{"formula": "Pt6Si5(001) on SrTa4O11(11-20)", "xc": "r²SCAN+rVV10 with HSE06 band edges", "remark": "this method failed a lab check: a barrier's change between two metals on one substrate", "n-type SBH [eV]": 0.85, "p-type SBH [eV]": 4.06}
{"formula": "rock salt-structured NaF(110)/W(110) interface", "xc": "r²SCAN+rVV10 with HSE06 band edges", "n-type SBH [eV]": 2.70}
{"formula": "NiAl(110) on AgAlTe2(110)", "xc": "r²SCAN+rVV10 with HSE06 band edges", "remark": "this method failed a lab check: a barrier's change between two metals on one substrate", "n-type SBH [eV]": 0.85, "p-type SBH [eV]": 1.11}
{"formula": "Nb on top of AlP(110)", "xc": "r²SCAN with HSE06 band edges", "remark": "this method failed a lab check: a barrier's change between two contacts on one III–V crystal; this method failed a lab check: a barrier's change between two nitrides or other such compounds on Si or Ge", "n-type SBH [eV]": 0.54, "p-type SBH [eV]": 1.72}
{"formula": "film of a-Si0.9B0.1O1.95 on 3C-SiC", "xc": "r²SCAN with hybrid band edges", "remark": "a learned potential made the glass; this method failed its lab check", "conduction band offset ΔE_c (positive if lower in 3C-SiC) [eV]": 3.853, "valence band offset ΔE_v (positive if lower in Si0.9B0.1O1.95) [eV]": 3.946}
{"formula": "Fm-3m VN(100) on Pn-3m SiC2N4(100)", "xc": "r²SCAN+rVV10 with HSE06 band edges", "remark": "this method failed a lab check: a barrier's change between two metals on one substrate", "n-type SBH [eV]": 2.79, "p-type SBH [eV]": 2.77}
{"formula": "Nb2Se3(10-1) on SrCu2O2(100)", "xc": "r²SCAN+rVV10 with HSE06 band edges", "remark": "this method failed a lab check: a barrier's change between two metals on one substrate", "n-type SBH [eV]": 2.17, "p-type SBH [eV]": 0.92}
{"formula": "Sr-terminated orthorhombic perovskite-structured SrZrO3(101)/Ta(110) interface", "xc": "r²SCAN+rVV10 with HSE06 band edges", "n-type SBH [eV]": 0.634}
{"formula": "ScNi2(100) on ZnSiN2(100)", "xc": "r²SCAN+rVV10 with HSE06 band edges", "remark": "this method failed a lab check: a barrier's change between two metals on one substrate", "n-type SBH [eV]": 2.25, "p-type SBH [eV]": 2.63}
{"formula": "IrO2(110) on TiO2(100) (P42/mnm), lattice match 3", "xc": "r²SCAN+rVV10 with HSE06 band edges", "remark": "this method failed a lab check: a barrier's change between two metals on one substrate", "n-type SBH [eV]": 1.20, "p-type SBH [eV]": 2.17}
{"formula": "C2/m TaSb2(001) on 6H SiC(0001)B", "xc": "r²SCAN+rVV10 with HSE06 band edges", "remark": "this method failed a lab check: a barrier's change between two metals on one substrate", "n-type SBH [eV]": 1.28, "p-type SBH [eV]": 1.63}
{"formula": "amorphous Hf0.6Mg0.4O1.6 on monolayer WS2", "xc": "r²SCAN with hybrid band edges", "remark": "a learned potential made the glass; this method failed its lab check", "conduction band offset ΔE_c (positive if lower in WS2) [eV]": 2.51, "valence band offset ΔE_v (positive if lower in Hf0.6Mg0.4O1.6) [eV]": 1.638}